Compound; Space group; Method; Electronic band gap at the r2SCAN level without SOC [eV]
Na3CdIn3Br8; R-3m, rhombohedral; r2SCAN; 2.47